First-principles data

| compound | space group | method | lattice vibrational entropy at 50 K [J/(mol K)] | lattice vibrational entropy at 100 K [J/(mol K)] | lattice vibrational entropy at 200 K [J/(mol K)] | lattice vibrational entropy at 298 K [J/(mol K)] | lattice vibrational entropy at 600 K [J/(mol K)] | lattice vibrational entropy at 1000 K [J/(mol K)] | measured |
|---|---|---|---|---|---|---|---|---|---|
| MoI3 | P63/mcm | r2SCAN+U+rVV10 | 40.8 | 87.6 | 148.8 | 187.2 | 256.0 | 306.4 | MoI3 (phase not stated): standard entropy = 209 J/(mol K) (298 K) |
| NaPr2OsO6 | P2_1/c | r²SCAN | 17 | 59 | 146 | 219 | 373 | 495 | - |
| Ba2ZnN2 | I4/mmm | r²SCAN | 24.0 | 66.5 | 129.0 | 171.0 | 252.5 | 314.5 | - |
| CuIn3Sb2Te2 | P-4m2 | r2SCAN+rVV10 | 66.4 | 153.6 | 273.6 | 349.6 | 486.4 | 588.0 | - |
| ordered Cd0.5Zn0.5Te | I-42d | r2SCAN+rVV10 | 17.0 | 39.0 | 69.2 | 88.2 | 122.4 | 147.8 | - |
| SrAl2TeO6 | C2/c | r²SCAN | 13 | 47 | 121 | 186 | 331 | 450 | - |
| BiGa2S4 | P4/nnc | r²SCAN | 30.8 | 79.8 | 162.4 | 222.6 | 338.8 | 426.3 | - |
| HgCd2S3 | Cc | r2SCAN+rVV10 | 52.2 | 103.8 | 181.8 | 235.2 | 336.0 | 411.6 | - |
| europium aluminum borate (EuAl3(BO3)4) | C2 | r²SCAN | 10 | 44 | 140 | 242 | 492 | 718 | - |
| Gd2IrO6 | P212121 | r²SCAN | 17.1 | 55.8 | 132.3 | 196.2 | 333.0 | 442.8 | - |
| Ca5Bi3F | I4/mcm | r2SCAN+rVV10 | 56.7 | 144.9 | 273.6 | 356.4 | 510.3 | 623.7 | - |
| Au2O3 | Fdd2 | r²SCAN | 11.0 | 33.0 | 73.5 | 107.5 | 182.0 | 243.0 | standard entropy = 125 J/(mol K) (298 K) |
| MnScGaS4 | Pnma | r²SCAN | 16.8 | 60.2 | 142.1 | 202.3 | 317.8 | 406.0 | - |
| Al2GeBr8 | C2/m | r2SCAN+rVV10 | 111 | 229 | 383 | 482 | 668 | 806 | - |
| Na3Eu(CO3)3 | Ama2 | r²SCAN | 24 | 93 | 222 | 320 | 531 | 714 | - |
| YAu2Si2 | I4/mmm | r²SCAN | 32.5 | 77.5 | 143.0 | 187.5 | 271.5 | 334.0 | - |
| iron tellurate (Fe2TeO6) | P4_2/mnm | r2SCAN+U | 4.5 | 27.0 | 89.1 | 147.6 | 279.0 | 387.9 | - |
| FeCo6Ga5 | Cmmm | r²SCAN | 16 | 85 | 232 | 337 | 538 | 688 | - |
| SrCaAuAs | F-43m | r2SCAN+rVV10 | 34.4 | 80.8 | 142.4 | 180.4 | 249.2 | 300.0 | - |
| Ca3AlAs3 | Pnma | r²SCAN | 19.6 | 72.8 | 164.5 | 227.5 | 345.1 | 433.3 | - |
| K2MgH4 | I4/mmm | r²SCAN | 9.8 | 36.4 | 81.2 | 118.3 | 207.2 | 287.0 | - |
| BaZn2Al2 | I4/mmm | r²SCAN | 21.5 | 66.5 | 136.5 | 182.5 | 267.5 | 331.0 | - |
| CaAl6(SO4)4(OH)12 | R-3m | r2SCAN+rVV10 | 26 | 107 | 347 | 581 | 1173 | 1714 | - |
| LaMnOTe2 | C2/m | r²SCAN | 27.0 | 73.5 | 141.5 | 187.0 | 271.5 | 334.5 | - |
| cristobalite-type BPO4 | I-4 | r²SCAN | 2.4 | 10.8 | 35.4 | 60.6 | 130.2 | 196.2 | - |
| tetragonal Nd2MoO6 | I4_1/acd | r²SCAN | 17.1 | 56.7 | 134.1 | 198.0 | 333.0 | 441.9 | - |
| Li5CrCl8 | Cmmm | r2SCAN+U | 31 | 118 | 286 | 407 | 641 | 816 | - |
| C7H10O5 | P1 | r2SCAN+rVV10 | 31 | 73 | 141 | 200 | 376 | 568 | - |
| Li3Sr2C6O6N6F | P63/m | r²SCAN | 22 | 86 | 228 | 350 | 638 | 902 | - |
| Ba2Zr7O16 | R-3 | r²SCAN | 25 | 108 | 308 | 485 | 865 | 1170 | - |
| ZnSnSbAs | Cc | r2SCAN+rVV10 | 24.0 | 61.2 | 117.6 | 154.4 | 222.4 | 273.2 | - |
| GdTi2O5 | Pbam | r2SCAN+U | 8.8 | 35.2 | 97.6 | 152.0 | 272.0 | 368.8 | - |